Within DFT-r2SCAN, Zr2V3Co [R-3m] is found to have an absorptive part of the interband relative permittivity at 3 eV of 21 and an absorptive part of the interband relative permittivity at 5 eV of 11.
Within DFT-r2SCAN, hcp yttrium is found to have an absorptive part of the interband relative permittivity at 3 eV of 11 and an absorptive part of the interband relative permittivity at 5 eV of 4.1.
Within DFT-r2SCAN, Au4 Cu1 Sc5 [P4/mmm] is found to have an absorptive part of the interband relative permittivity at 0.5 eV of 73, an absorptive part of the interband relative permittivity at 0.75 eV of 27, an absorptive part of the interband relative permittivity at 1 eV of 10, an absorptive part of the interband relative permittivity at 1.25 eV of 5.9, an absorptive part of the interband relative permittivity at 1.5 eV of 6.0 and an absorptive part of the interband relative permittivity at 2 eV of 5.4.
Within r²SCAN+rVV10, As1 Bi1 Sb1 [C2/m] is found to have an absorptive part of the interband relative permittivity at 3 eV of 19 and an absorptive part of the interband relative permittivity at 5 eV of 5.6.
Within r²SCAN+rVV10, Ba2 La1 Se4 Y1 [P2/m] is found to have an absorptive part of the interband relative permittivity at 0.5 eV of 6.7, an absorptive part of the interband relative permittivity at 0.75 eV of 2.6, an absorptive part of the interband relative permittivity at 1 eV of 1.3, an absorptive part of the interband relative permittivity at 1.25 eV of 0.80, an absorptive part of the interband relative permittivity at 1.5 eV of 0.92 and an absorptive part of the interband relative permittivity at 2 eV of 1.3.
LaNi6Cu6 [Immm] was studied in DFT-r2SCAN, where its absorptive part of the interband relative permittivity at 0.5 eV equals 95, its absorptive part of the interband relative permittivity at 0.75 eV equals 60, its absorptive part of the interband relative permittivity at 1 eV equals 41, its absorptive part of the interband relative permittivity at 1.25 eV equals 30, its absorptive part of the interband relative permittivity at 1.5 eV equals 24 and its absorptive part of the interband relative permittivity at 2 eV equals 19.
HfRhPt2 [P4/mmm] was studied in DFT-r2SCAN, where its absorptive part of the interband relative permittivity at 3 eV equals 30 and its absorptive part of the interband relative permittivity at 5 eV equals 11.
Si2 W2 Y1 [I4/mmm] was studied in DFT-r2SCAN, where its absorptive part of the interband relative permittivity at 3 eV equals 19 and its absorptive part of the interband relative permittivity at 5 eV equals 8.6.
AgZn5Al [C2/c] was studied in DFT-r2SCAN, where its absorptive part of the interband relative permittivity at 3 eV equals 14 and its absorptive part of the interband relative permittivity at 5 eV equals 2.3.
Ba1 Sn4 Sr1 [F-43m] was studied in DFT-r2SCAN, where its absorptive part of the interband relative permittivity at 3 eV equals 10 and its absorptive part of the interband relative permittivity at 5 eV equals 5.1.
Within DFT-r2SCAN, Al3 Au4 Cu4 [I4/mmm] is found to have an absorptive part of the interband relative permittivity at 3 eV of 9.8 and an absorptive part of the interband relative permittivity at 5 eV of 5.7.
Within r²SCAN+rVV10, Ag1 Bi1 Sn2 [P4/mmm] is found to have an absorptive part of the interband relative permittivity at 0.5 eV of 141, an absorptive part of the interband relative permittivity at 0.75 eV of 60, an absorptive part of the interband relative permittivity at 1 eV of 54, an absorptive part of the interband relative permittivity at 1.25 eV of 43, an absorptive part of the interband relative permittivity at 1.5 eV of 27 and an absorptive part of the interband relative permittivity at 2 eV of 23.
Within DFT-r2SCAN, Cu2Si [Cmmm] is found to have an absorptive part of the interband relative permittivity at 0.5 eV of 42, an absorptive part of the interband relative permittivity at 0.75 eV of 51, an absorptive part of the interband relative permittivity at 1 eV of 45, an absorptive part of the interband relative permittivity at 1.25 eV of 36, an absorptive part of the interband relative permittivity at 1.5 eV of 25 and an absorptive part of the interband relative permittivity at 2 eV of 16.
Bi6 In12 Mg1 [R-3m] was studied in r²SCAN+rVV10, where its absorptive part of the interband relative permittivity at 0.5 eV equals 219, its absorptive part of the interband relative permittivity at 0.75 eV equals 138, its absorptive part of the interband relative permittivity at 1 eV equals 79, its absorptive part of the interband relative permittivity at 1.25 eV equals 51, its absorptive part of the interband relative permittivity at 1.5 eV equals 37 and its absorptive part of the interband relative permittivity at 2 eV equals 22.
Ag1 Ge2 Mg1 Sr1 [I-4m2] was studied in DFT-r2SCAN, where its absorptive part of the interband relative permittivity at 0.5 eV equals 9.7, its absorptive part of the interband relative permittivity at 0.75 eV equals 7.7, its absorptive part of the interband relative permittivity at 1 eV equals 7.1, its absorptive part of the interband relative permittivity at 1.25 eV equals 11, its absorptive part of the interband relative permittivity at 1.5 eV equals 13 and its absorptive part of the interband relative permittivity at 2 eV equals 15.
Within DFT-r2SCAN, Au5 Mg1 Pd6 [Cmmm] is found to have an absorptive part of the interband relative permittivity at 3 eV of 9.8 and an absorptive part of the interband relative permittivity at 5 eV of 4.6.